Calculated properties

1. AlIn4SbP4 (No. 44): LDA unit cell volume 511.1 Å³, number of formula units Z 2
2. NH4VO(PO4)·H2O (P21): r2SCAN+U+rVV10 unit cell volume 270.3 Å³, number of atoms in the cell 30, volume per atom 9.010 Å³
3. TiPdIrAu (I-4m2): SevenNet-0 (machine-learned potential) cell volume (8 atoms) 124.5 Å³
4. NbCuK2S4 (No. 70): r2SCAN+rVV10 unit cell volume 1638 Å³, number of formula units Z 8, volume per atom 25.60 Å³
5. rock-salt SnS (Fm-3m): MACE-MPA-0 (machine-learned potential) volume of the conventional unit cell 201.1 Å³, number of atoms in the cell 8
6. strontium dioxide (No. 63): HSE unit-cell volume (12 atoms) 208.3 Å³
7. Al3AuZr2 (No. 166): HSE volume of the conventional unit cell (hexagonal axes, 18 atoms) 317.4 Å³
8. Ga3NP2 (No. 156): GGA-PBE cell volume 108.8 Å³, number of formula units Z 1
9. Ru2TiGa (P4/mmm): r²SCAN unit-cell volume 55.76 Å³, number of atoms in the cell 4
10. GaZr2 (No. 140): TM volume of the conventional unit cell (12 atoms) 240.8 Å³
11. Rb2K2CdBi2 (R-3m): SevenNet-l3i5 (machine-learned potential) volume of the unit cell (hexagonal axes) 1090 Å³, number of atoms in the cell 21, volume per atom 51.90 Å³
12. Lu4SnC2Bi (P-6m2): HSE unit cell volume 167.8 Å³, number of atoms in the cell 8
13. Cu2Ni (No. 139): EAM (force field) cell volume V 69.21 Å³, number of atoms in the cell 6
14. ZnRu2V (No. 225): GGA-PBEsol conventional cell volume 209.4 Å³, number of formula units Z 4
15. PdBaTe (No. 216): r2SCAN-L unit cell volume 366.3 Å³, number of formula units Z 4, volume per atom 30.52 Å³
16. BAl2N2As (P3m1): SevenNet-0 (machine-learned potential) unit-cell volume (Z = 2) 143.6 Å³
17. Hg5S3Se2 (I-4m2): AM05 unit cell volume 543.0 Å³, number of atoms in the cell 20
18. W10O29 (P2/m): SCAN unit cell volume (78 atoms) 1074 Å³, volume per atom 13.77 Å³
19. CdNaFrSe2 (No. 119): r2SCAN+rVV10 unit cell volume 307.2 Å³, number of formula units Z 2
20. ThRu2P2 (Pnma): r2SCAN+rVV10 cell volume (Z = 4) 326.2 Å³, volume per atom 16.31 Å³
21. In2Ga2S3Se (R3m): r2SCAN+D3(BJ) conventional cell volume (hexagonal axes) 593.9 Å³, number of formula units Z 3, volume per atom 24.74 Å³
22. Zn2CdSTe2 (No. 119): vdW-DF-C09 volume of the conventional unit cell 318.5 Å³, number of formula units Z 2, volume per atom 26.54 Å³
23. iridium(IV) oxide (No. 136): rev-vdW-DF2 conventional cell volume 64.95 Å³, number of formula units Z 2
24. In3Ga3As4P2 (P3m1): r2SCAN+D3(BJ)-ATM+SOC cell volume (12 atoms) 292.9 Å³, volume per atom 24.41 Å³